Computed values

Compound	Space group	System	Method	Result
BeCu2PbTe4	Ama2, No. 40	-	optPBE-vdW	density of electronic states g(E) within roughly 0.4 eV on either side of the Fermi level 0.392 states/eV per atom
Hf4Co2NiPd	Pmm2, No. 25	(1+1) SL	OFR2	density of electronic states g(E) within roughly 0.4 eV on either side of the Fermi level 0.730 states/eV per atom
Sr2RuGa6	P-3, No. 147	indium substitutional on gallium (In_{Ga}), 1 out of 18	r²SCAN	density of electronic states g(E) within roughly 0.4 eV on either side of the Fermi level 0.413 states/eV per atom
Mo4Ru6CoNi	Cm, No. 8	uniaxial strain ε = -0.75% along [001]	r²SCAN	density of electronic states g(E) within roughly 0.4 eV on either side of the Fermi level 0.986 states/eV per atom; E(ε) − E(0) 0.761 meV atom⁻¹; tension-positive uniaxial stress -2.289 GPa